crystal	space group	method	bulk modulus K [GPa]
tetragonal Sc3ZnAl2	P4/mmm	GGA-PBEsol	83